PBEsol run on Li2AgSbS4 (I-42m), on the lattice of Li2AgAsS4 finished: static permittivity = 9.1
r2SCAN+U and HSE06 run on tetragonal AlMoO(PO4)2 (P4/ncc) finished: static permittivity = 5.7
r2SCAN run on wurtzite-stannite Ag2ZnGeS4 finished: static permittivity = 8.9
r2SCAN run on cubic HfOSe (P213) finished: static permittivity = 16.9